We ran r2SCAN with hybrid band edges on amorphous Ta0.8Sc0.2O2.3 on GaN (remark: a learned potential made the glass) and found that its hole barrier is 1.163 eV. We ran r2SCAN+rVV10 shifted to the HSE06 gap on MgV2O2F8 [C2/m] and found that its refractive index at 589 nm (along b) is 1.57, its refractive index at 589 nm (along a) is 1.59 and its refractive index at 589 nm (perpendicular to the ab plane) is 1.78. When BiMnO3 [P21/c] (transition: Curie) is calculated with r2SCAN+U fit to orders, the mean-field Curie temperature by the fit to orders is 605 K, the Curie-Weiss temperature by the fit to orders is 534 K, the magnon bandwidth by the fit to orders is 167 meV and the spin-wave stiffness by the fit to orders is 190 meV Å². When BiMnO3 (monoclinic distorted perovskite) is measured, the Curie-Weiss temperature is 110 K (magnetic susceptibility). We ran r2SCAN meta-GGA on SrPt(BO3)2 [R-3, No. 148] and found that its calculated least direct gap with spin-orbit coupling is 2.83 eV. When CePr3Pm2N6 [C2/m] is calculated with r2SCAN meta-GGA, the nearest neighbours (Ce–N) is 2.48 Å, the nearest neighbours (Pm–N) is 2.56 Å and the nearest neighbours (Pr–N) is 2.58 Å. When C12H14BrCuN2 [P-1, No. 2] is calculated with r2SCAN+rVV10, the electrons per atom (filled shells, N 2p) is 3.2, the band centre from the valence band top (filled shells, N 2p) is -5.69 eV, the electrons per atom (filled shells, H 1s) is 0.6, the band centre from the valence band top (filled shells, H 1s) is -6.63 eV, the electrons per atom (filled shells, Cu 3d) is 9.7 and the band centre from the valence band top (filled shells, Cu 3d) is -0.96 eV. When Rb4MnAs2S8 [P-1] is calculated with r2SCAN+rVV10, the nearest neighbours (As–S) is 2.13 Å, the nearest neighbours (Mn–S) is 2.59 Å and the nearest neighbours (Rb–S) is 3.21 Å. We ran r2SCAN meta-GGA on La2CuPN [P21/m] and found that its interband ε2 (0.5 eV) is 19, its interband ε2 (0.75 eV) is 15, its interband ε2 (1 eV) is 16, its interband ε2 (1.25 eV) is 11, its interband ε2 (1.5 eV) is 6.7 and its interband ε2 (2 eV) is 7.2. When a-In–Ag–As–Se (14 at.% In, 9 at.% Ag, 5 at.% As and 72 at.% Se) is calculated with r2SCAN+rVV10 (remark: a learned potential made the glass), the harmonic heat capacity (100 K) is 0.217 J/(g K), the harmonic heat capacity (150 K) is 0.250 J/(g K), the harmonic heat capacity (200 K) is 0.265 J/(g K), the harmonic heat capacity (250 K) is 0.273 J/(g K), the harmonic heat capacity (300 K) is 0.278 J/(g K) and the harmonic heat capacity (400 K) is 0.282 J/(g K). When CuInTe2 [R3m, No. 160] is calculated with r2SCAN+rVV10, the interband ε2 (3 eV) is 9.6 and the interband ε2 (5 eV) is 10. When Ba2GaGeAs [Pmmn] is calculated with r2SCAN+rVV10, the volume is 31.2 Å³/atom. When CaSc3Ru2 [P4/mmm, No. 123] is calculated with r2SCAN meta-GGA, the wavelength (dip in reflectance) is 430 nm and the reflectance (dip in reflectance) is 36 %. We ran r2SCAN meta-GGA on the (103) BaAg2O2 surface [I4_1/amd, No. 141] and found that its surface energy is 0.71 J/m2. We ran r2SCAN shifted to the HSE06 gap on Ba3Ga3N5 [C2/c, No. 15] and found that its refractive index at 589 nm (perpendicular to the ab plane) is 2.51, its refractive index at 589 nm (along a) is 2.54 and its refractive index at 589 nm (along b) is 2.55. When Ti9W4Co [P6_3/mmc, No. 194] is calculated with r2SCAN meta-GGA, the unscreened plasma energy of free electrons is 2.01 eV, the least unscreened plasma energy over polarisations is 1.63 eV, the lowest plasmon is 19.89 eV, the sunlight absorbed by an opaque piece is 39 %, the daylight through a 10 nm film is 17 % and the width of hyperbolic range is 0.00 eV. We ran r2SCAN meta-GGA on La5Sn2As [I4/mcm, No. 140] and found that its log moment slope with log volume is 3.23 and its hydrostatic bulk modulus is 42.5 GPa.